Simulation summary

cubic Pt (100) grown on cubic Ba3SnO (100), lattice match 2 was studied in r2SCAN+rVV10, where its work of separation equals 3.02 J/m2, its shortest interatomic distance across the interface equals 2.71 Å and its work function difference (Pt minus Ba3SnO) equals 2.85 eV.

Ca6S5 [C2/m] was studied in r2SCAN+rVV10, where its rms displacement of Ca along the a axis at 298 K equals 0.094 Å, its rms vibrational amplitude of Ca in the b direction at 298 K equals 0.093 Å, its rms vibrational amplitude of calcium in the c direction at 298 K equals 0.094 Å, its rms displacement of S along the a axis at 298 K equals 0.089 Å, its rms vibrational amplitude of S in the b direction at 298 K equals 0.089 Å and its rms vibrational amplitude of sulfur in the c direction at 298 K equals 0.089 Å.

C4H2CuN2O2 [C2/c] was studied in r2SCAN+rVV10, where its energy of exfoliation equals 11.6 meV/Å^2, its energy of exfoliation equals 16 meV per atom, its interlayer binding energy for an energetically more favourable stacking equals 11.8 meV/Å^2 and its monolayer IP equals 6.25 eV.

SrGa2Se2Te2 [Cccm] was studied in PBEsol, where its min. optical phonon freq. at Γ (imag. as negative) equals 36.42 1/cm.

Within r2SCAN+rVV10, C26H18Cl6N2O2 [P-1] is found to have a modulus of the nitrogen nuclear quadrupole coupling e²Qq/h of 3.85 MHz and a N NQR frequency ν_NQR (highest line) of 2.92 MHz.

Within HSE06, La2MnO6 [C2/c] is found to have a largest unsigned sphere-projected magnetic moment among manganese sites of 0.86 Bohr magnetons.

Within r²SCAN, RbAgCdS2 [P2/c] is found to have an average Rb-site bond length (6 nearest neighbors) of 3.613 Å.

Hole-type charge carriers in Ti3Sn2O10 [Cmm2] was studied in r2SCAN + SOC, where its thermopower S with 1e+18 carriers/cm³ at 600 K equals 656 μV K⁻¹, its thermopower S with 1e+19 carriers/cm³ at 600 K equals 458 μV K⁻¹, its thermopower S with 1e+20 carriers/cm³ at 600 K equals 264 μV K⁻¹ and its thermopower S with 1e+21 carriers/cm³ at 600 K equals 96 μV K⁻¹.

Within PBEsol, Pb4TiRuO8 [Cmmm] is found to have a magnetization M of 0.14 μ_B/atom.

BaHgBr6 [P2/m] was studied in r2SCAN + SOC, where its spin splitting of the valence band equals 0.00 meV, its coefficient α of the SOC-induced valence-band spin splitting equals 0.00 eV Å, its conduction band spin-splitting energy equals 0.00 meV and its CB spin-splitting coefficient α equals 0.00 eV Å.

Within PBEsol, a Ru_Fe center in Fe2B [I4/mcm] (1 out of 16) is found to have a lattice constant a of 5.014 Å, a c of 4.180 Å, a mean distance between the dopant and its 15 nearest neighbours of 2.494 Å and a volumetric strain based on volume per atom of 1.772 %.

Within r²SCAN, YGa2Sb [P4/mmm] is found to have a formation energy of -0.51 eV per atom.

Within r²SCAN, Sr3RuO6 [P2_1/c] is found to have a PDOS(E_F) of strontium 4d orbitals per eV per atom of Sr of 0.056, a PDOS(E_F) of ruthenium 4d orbitals per eV per atom of Ru of 1.40 and a PDOS(E_F) of oxygen 2p orbitals per eV per atom of O of 0.32.

Cs2Cu(SO4)2·6H2O Tutton's salt was studied in r2SCAN shifted to the HSE06 gap, where its energy at which direct absorption first reaches 1 per micrometre equals 5.72 eV, its theoretical offset of the absorption onset above the band gap equals 1.14 eV, its energy at which direct absorption first reaches 10 per micrometre equals 9.79 eV, its optical absorption coefficient for vertical transitions at a wavelength of 589 nm equals 0.00 per μm and its η_max of an ideal 0.5 μm thick solar cell (direct transitions only) equals 0.0 %.

InGa2Sb3 [I-4m2] was studied in r²SCAN, where its volume per atom equals 30.9 Å³ per atom.

Within r²SCAN, Mg2Pt2In [C2/c] is found to have an ω_p of 4.21 eV, a √⟨v_F²⟩ of 6.86 ×10⁵ m/s, a ρλ of 20.9 ×10⁻¹⁶ Ω m², a plasma frequency along the direction where it is lowest of 3.47 eV, a maximum plasma frequency of 5.04 eV and a figure of merit ρλ along the optimal transport axis of 15.7 ×10⁻¹⁶ Ω m².